{"formula": "rhombohedral RbTi2(PO4)3", "sg": "No. 167", "xc": "r²SCAN", "CV at 50 K [J/(mol K)]": 49, "CV at 100 K [J/(mol K)]": 122, "CV at 200 K [J/(mol K)]": 230, "CV at 298 K [J/(mol K)]": 295, "CV at 600 K [J/(mol K)]": 389, "CV at 1000 K [J/(mol K)]": 425}
{"formula": "HfZr2RhAu2Al3", "sg": "Amm2", "xc": "r²SCAN", "distance to the convex hull [meV/atom]": 0.0, "cohesive energy per atom [eV atom⁻¹]": 5.35, "electronic density of states at the Fermi level N(EF) [per eV per atom]": 0.42, "bare Sommerfeld coefficient [mJ/(mol K²)]": 8.91, "volumetric mass density [g/cm3]": 9.65, "SOC-corrected formation energy [eV atom⁻¹]": -0.844}
{"formula": "Ti2AlC", "sg": "R3m", "xc": "r²SCAN", "vibrational contribution to the entropy at 50 K [J/(mol K)]": 1.6, "vibrational contribution to the entropy at 100 K [J/(mol K)]": 12.8, "vibrational contribution to the entropy at 200 K [J/(mol K)]": 44.4, "vibrational contribution to the entropy at 298 K [J/(mol K)]": 72.4, "vibrational contribution to the entropy at 600 K [J/(mol K)]": 133.2, "vibrational contribution to the entropy at 1000 K [J/(mol K)]": 182.0}
{"formula": "beta-V3S", "xc": "r²SCAN", "distance to the convex hull [meV/atom]": 32, "cohesive energy per atom [eV atom⁻¹]": 4.87, "electronic density of states at the Fermi level N(EF) [per eV per atom]": 0.63, "bare Sommerfeld coefficient [mJ/(mol K²)]": 5.92, "volumetric mass density [g/cm3]": 6.17}
{"formula": "Se44Sb34As22 glass", "xc": "r2SCAN+rVV10", "remark": "a learned potential made the glass", "phonon contribution to the entropy at room temperature [k_B per atom]": 5.29, "zero-point energy [meV/atom]": 22.9}
{"formula": "monoclinic La-Rh-Ag-Au compound La2RhAgAu", "sg": "No. 11", "xc": "r²SCAN", "distance to the convex hull [meV/atom]": 33, "cohesive energy per atom [eV atom⁻¹]": 4.59, "electronic density of states at the Fermi level N(EF) [per eV per atom]": 0.73, "bare Sommerfeld coefficient [mJ/(mol K²)]": 8.60, "volumetric mass density [g/cm3]": 9.27, "SOC-corrected formation energy [eV atom⁻¹]": -0.676}
{"formula": "chalcopyrite CdSnP2", "sg": "I-42d", "xc": "PET-OMAD-S (machine-learned potential)", "lowest optical phonon frequency at Γ (imaginary shown as negative) [cm^-1]": 61.01, "coefficient of linear expansion at room temperature averaged over the three principal axes [×10⁻⁶ K⁻¹]": 5.183, "Grüneisen constant γ at room temperature": 0.630, "Cp at room temperature [J/(mol K)]": 90.96, "entropy (298.15 K) [J/(mol K)]": 131.84, "experiment": "standard entropy = 150.7 J/(mol K)"}
{"formula": "tetragonal Sr-Ga compound Sr3Ga2", "sg": "No. 139", "xc": "r2SCAN+rVV10", "distance to the convex hull [meV/atom]": 68, "cohesive energy per atom [eV atom⁻¹]": 2.73, "electronic density of states at the Fermi level N(EF) [per eV per atom]": 0.39, "bare Sommerfeld coefficient [mJ/(mol K²)]": 4.55, "volumetric mass density [g/cm3]": 3.97}
{"formula": "monoclinic cesium rubidium protactinium selenide Cs2RbPaSe4", "sg": "No. 10", "xc": "r2SCAN+rVV10", "vibrational contribution to the entropy at 50 K [J/(mol K)]": 84.8, "vibrational contribution to the entropy at 100 K [J/(mol K)]": 183.2, "vibrational contribution to the entropy at 200 K [J/(mol K)]": 307.2, "vibrational contribution to the entropy at 298 K [J/(mol K)]": 384.0, "vibrational contribution to the entropy at 600 K [J/(mol K)]": 522.4, "vibrational contribution to the entropy at 1000 K [J/(mol K)]": 624.0}
{"formula": "cubic bismuth magnesium oxide BiMg2O4", "sg": "No. 227", "xc": "r²SCAN", "distance to the convex hull [meV/atom]": 59, "cohesive energy per atom [eV atom⁻¹]": 4.55, "electronic density of states at the Fermi level N(EF) [per eV per atom]": 0.05, "bare Sommerfeld coefficient [mJ/(mol K²)]": 0.77, "volumetric mass density [g/cm3]": 6.19, "SOC-corrected formation energy [eV atom⁻¹]": -2.054}
{"formula": "orthorhombic Ag-Au compound Ag3Au5", "sg": "No. 65", "xc": "r²SCAN", "distance to the convex hull [meV/atom]": 1, "cohesive energy per atom [eV atom⁻¹]": 3.28, "electronic density of states at the Fermi level N(EF) [per eV per atom]": 0.25, "bare Sommerfeld coefficient [mJ/(mol K²)]": 4.72, "volumetric mass density [g/cm3]": 15.61, "SOC-corrected formation energy [eV atom⁻¹]": -0.066}
{"formula": "orthorhombic lanthanum platinum arsenide La3Pt4As4", "sg": "No. 71", "xc": "r²SCAN", "distance to the convex hull [meV/atom]": 103, "cohesive energy per atom [eV atom⁻¹]": 5.38, "electronic density of states at the Fermi level N(EF) [per eV per atom]": 0.34, "bare Sommerfeld coefficient [mJ/(mol K²)]": 8.9, "volumetric mass density [g/cm3]": 10.55, "SOC-corrected formation energy [eV atom⁻¹]": -1.178}
{"formula": "Ni3ZnAlGe5", "sg": "Immm", "xc": "r2SCAN, quasi-harmonic to first order, at constant pressure, with the electrons' part, if any", "heat capacity at constant pressure at room temperature (r2SCAN) [J/(mol K)]": 244}
{"formula": "orthorhombic Zr-Pt-Zn compound ZrPtZn", "sg": "No. 62", "xc": "r²SCAN", "distance to the convex hull [meV/atom]": 38, "cohesive energy per atom [eV atom⁻¹]": 5.16, "electronic density of states at the Fermi level N(EF) [per eV per atom]": 0.52, "bare Sommerfeld coefficient [mJ/(mol K²)]": 3.69, "volumetric mass density [g/cm3]": 11.18, "SOC-corrected formation energy [eV atom⁻¹]": -0.874}
{"formula": "cubic Ba2CoTeO6", "sg": "No. 225", "xc": "r2SCAN+U", "CV at 50 K [J/(mol K)]": 39, "CV at 100 K [J/(mol K)]": 100, "CV at 200 K [J/(mol K)]": 170, "CV at 298 K [J/(mol K)]": 204, "CV at 600 K [J/(mol K)]": 236, "CV at 1000 K [J/(mol K)]": 244}
{"formula": "orthorhombic La-Ni-Sn compound La2Ni2Sn", "sg": "No. 71", "case": "lattice parameters set to La2Pd2Sn values", "xc": "PBEsol+DMFT", "linear specific heat coefficient γ [mJ/(mol K²)]": 7.645}
{"formula": "trigonal bismuth cobalt oxide BiCo2O6", "sg": "No. 162", "case": "double counting: following, bands: pbesol, kelvin: 600", "xc": "PBEsol+DMFT at 600 K", "magnetic-ion contribution to the states at the poorer edge of the DMFT gap (0 if there is no gap or a wide band sets it) [%]": 0.00, "electronic heat capacity coefficient by DMFT [mJ/(mol K²)]": 47.7}
{"formula": "monoclinic chromium telluride CrTe5", "sg": "No. 10", "xc": "r2SCAN+rVV10", "distance to the convex hull [meV/atom]": 50, "cohesive energy per atom [eV atom⁻¹]": 2.85, "electronic density of states at the Fermi level N(EF) [per eV per atom]": 0.22, "bare Sommerfeld coefficient [mJ/(mol K²)]": 3.12, "volumetric mass density [g/cm3]": 6.54, "SOC-corrected formation energy [eV atom⁻¹]": -0.139}
{"formula": "SnVO2", "sg": "Cmcm", "xc": "PET-OMat, harmonic, on a structure that the potential relaxed and DFT didn't", "edge ratio ν_high/ν_low of the lowest-lying vibrational band gap predicted by an ML potential (1 for a gapless spectrum)": 1.02, "zero-point energy from a machine-learned potential [meV/atom]": 48.4, "MLIP vibrational entropy S_vib at 298 K [J/(mol K)]": 107.2}
{"formula": "AuSc5Se4", "sg": "I4/m", "xc": "r²SCAN", "distance to the convex hull [meV/atom]": 22, "cohesive energy per atom [eV atom⁻¹]": 4.99, "electronic density of states at the Fermi level N(EF) [per eV per atom]": 0.31, "bare Sommerfeld coefficient [mJ/(mol K²)]": 7.3, "volumetric mass density [g/cm3]": 5.91, "SOC-corrected formation energy [eV atom⁻¹]": -1.631}
{"formula": "trigonal Ni-Pd-In compound Ni2PdIn2", "sg": "No. 156", "xc": "PBEsol+DMFT", "linear specific heat coefficient γ [mJ/(mol K²)]": 7.990}
{"formula": "tetragonal Ta-Ru-Zn-Sn compound Ta2Ru4ZnSn", "sg": "No. 123", "case": "element: Sn", "xc": "harmonic phonons in HSE06 (as a correction to r2SCAN's)", "upper-to-lower edge frequency ratio of the lowest phonon band gap (HSE06, 1 if no gap)": 1, "HSE06 zero-point energy [meV/atom]": 33.8, "vibrational entropy at 298 K (HSE06) [J/(mol K)]": 241.6, "CV (298 K, harmonic, HSE06) [J/(mol K)]": 186.4, "tin phonon band centre (HSE06 hybrid functional) [cm^-1]": 182, "⟨F⟩_Sn (HSE06) [N/m]": 253}
{"formula": "rhombohedral magnesium aluminum oxide MgAl10O16", "sg": "No. 160", "xc": "r²SCAN", "CV at 50 K [J/(mol K)]": 14, "CV at 100 K [J/(mol K)]": 86, "CV at 200 K [J/(mol K)]": 289, "CV at 298 K [J/(mol K)]": 429, "CV at 600 K [J/(mol K)]": 594, "CV at 1000 K [J/(mol K)]": 643}
{"formula": "tetragonal Mn-Pt-Zn compound Mn2Pt3Zn", "sg": "No. 123", "xc": "r²SCAN", "distance to the convex hull [meV/atom]": 0.0, "cohesive energy per atom [eV atom⁻¹]": 4.88, "electronic density of states at the Fermi level N(EF) [per eV per atom]": 0.20, "bare Sommerfeld coefficient [mJ/(mol K²)]": 2.76, "volumetric mass density [g/cm3]": 14.51, "SOC-corrected formation energy [eV atom⁻¹]": -0.694}